compound, space group, functional, remark, total spin moment [μB per formula unit]
Ti4RhBi2 intermetallic, I4/mcm, r2SCAN, -, 0.00
NiAlAsSe, Pca21, r2SCAN+rVV10, -, 0.00
InNHF, P212121, HSE06+D3, -, 0.00
CsTa3WSi8N16, P-6m2, r2SCAN, -, 0.00
MgNb2Ni3Sn3 intermetallic, I-4m2, r2SCAN, -, 0.00
barium lutetium hafnium sulfide BaLu2Hf4S12, C2/m, r2SCAN+rVV10, -, 0.00
yttrium silver oxide Y4Ag4O9, R3m, r2SCAN, -, 0.00
manganese zinc indium nitride MnZn2InN, P4/mmm, PBEsol+SOC, another spin order may be lower, 3.02
Cd2AsCl2, C2/m, r2SCAN+rVV10, -, 0.00
scandium gallium oxide ScGaO3, P63/mmc, HSE06, -, 0.00
sodium cobalt oxide Na4CoO4, Cmcm, r2SCAN+U, -, 0.00
tantalum sulfide Ta3S2, Aem2, r2SCAN+rVV10, -, 0.00
Fe3Co7 intermetallic, C2/m, r2SCAN, -, 21.99
Li5Te2Br, Imm2, HSEsol, -, 0.00
VRh intermetallic, Pm-3m, MS-B86bl, -, 1.91
cadmium manganese silicide CdMnSi, P4/nmm, PBEsol, -, 0.00
PbGeTe2, Fd-3m, r2SCAN+rVV10, -, 0.00
Li2Au2Si, C2/m, r2SCAN, -, 0.00
La3Co4Zn2 intermetallic, C2/m, r2SCAN, -, 0.00
Ti5Al2C3, R-3m, r2SCAN, -, 0.00
NbS, P-6m2, PBEsol, -, 0.00
NiAs-type MgTe, P63/mmc, r2SCAN+rVV10, -, 0.00
FeCoSb2O8, Imm2, PBE+U, another spin order may be lower, 1.00
Ti2Pd, Cmcm, r2SCAN, -, 0.00